Simulation summary

1. ordered Hg0.8Zn0.2Se0.2Te0.8 in I-4m2: PBEsol volume of the conventional unit cell (20 atoms) 641.4 Å³
2. O1 Ra1 S1 Zn1 in Cmcm: HSE06 unit cell volume 331.8 Å³, number of atoms in the cell 16
3. B1 Ga2 In1 N1 P3 in P1: r2SCAN cell volume V 132.5 Å³, number of formula units Z 1
4. In1 Mg5 Pd1 in P4/mmm: r²SCAN-L unit cell volume 146.4 Å³, number of atoms in the cell 7
5. Y15NiGe16O56 in Cm: r2SCAN cell volume 1938 Å³, number of formula units Z 2
6. RhInBr6 in C2: r²SCAN+D3(BJ) volume of the conventional unit cell 460.0 Å³, number of formula units Z 2
7. Nb1 O6 Sr2 Zr1 in P4/mmm: PBE volume of the conventional unit cell (Z = 1) 139.8 Å³
8. In2 La1 Sn1 in P4/mmm: PBE cell volume 110.7 Å³, number of formula units Z 1, volume per atom 27.66 Å³
9. Pb2MnO3 in Immm: PBEsol (remark: not the ground state) unit cell volume 181.5 Å³, number of formula units Z 2
10. ReGaSi in I4mm: r2SCAN volume of the unit cell (6 atoms) 81.72 Å³, volume per atom 13.62 Å³
11. HfZrV2Si2 in I4mm: r2SCAN unit-cell volume 193.1 Å³, number of atoms in the cell 12
12. Al4 As5 B1 in R3m: PBEsol unit-cell volume (hexagonal axes, Z = 3) 630.9 Å³
13. Cs2 Mg1 Se6 Y2 Zn1 in Amm2: vdW-DF3-opt2 unit-cell volume 720.9 Å³, number of formula units Z 2, volume per atom 30.04 Å³
14. C3 Fe6 N2 in R-3m: PBEsol conventional cell volume (hexagonal axes) 293.3 Å³, number of atoms in the cell 33, volume per atom 8.887 Å³
15. As2 B1 Ga1 in R-3m: PET-OMat-S (machine-learned potential) unit cell volume (hexagonal axes) 191.1 Å³, number of atoms in the cell 12, volume per atom 15.92 Å³
16. Br2 Cs1 Mn2 Sb1 in Pnma: r2SCAN volume of the unit cell (24 atoms) 848.4 Å³
17. S3 Th2 in Pnma: r2SCAN unit cell volume (20 atoms) 469.6 Å³
18. C1 Ti1 W1 in Pmn2_1: LDA volume of the unit cell (6 atoms) 72.56 Å³
19. Nb1 Rh2 in P6_3/mmc: PBEsol volume of the unit cell 181.7 Å³, number of formula units Z 4
20. Ge2 Nb1 Ti2 Zr1 in I4mm: r2SCAN cell volume (Z = 2) 206.2 Å³, volume per atom 17.18 Å³
21. Ni1 Sn6 Sr2 in Amm2: r2SCAN cell volume (Z = 2) 504.9 Å³
22. Au4 Ta1 in I4/m: PBEsol unit cell volume (Z = 2) 169.1 Å³
23. ScCl3 in P63/m: PBEsol unit-cell volume 217.9 Å³, number of atoms in the cell 8, volume per atom 27.23 Å³
24. Ti3AsN in P63/mmc: PET-OMat-S (machine-learned potential) conventional cell volume (10 atoms) 138.9 Å³
25. La1 S6 Y5 in C2/m: r2SCAN cell volume V 523.7 Å³, number of formula units Z 2
26. Tl2Ge2Te3 in R-3m: r²SCAN+rVV10 unit cell volume (hexagonal axes) 622.4 Å³, number of formula units Z 3
27. WTi4C5 in R-3m: GFN1-xTB (tight binding) cell volume (hexagonal axes, Z = 3) 285.9 Å³
28. N2 Ru1 Ta1 Zr1 in R3m: PET-OMat-S (machine-learned potential) unit cell volume (hexagonal axes) 187.2 Å³, number of formula units Z 3
29. Fe3 Ga2 in R-3m: r2SCAN unit cell volume (hexagonal axes) 411.0 Å³, number of atoms in the cell 30, volume per atom 13.70 Å³
30. Al5 As1 In1 Sb5 in P3m1: LDA unit cell volume (12 atoms) 343.2 Å³, volume per atom 28.60 Å³
31. In1 K1 O2 in P-3m1: PBEsol+D3 volume of the conventional unit cell (4 atoms) 57.81 Å³
32. demicheleite-(Br) (BiSBr) in Pnma: r2SCAN unit cell volume 346.3 Å³, number of formula units Z 4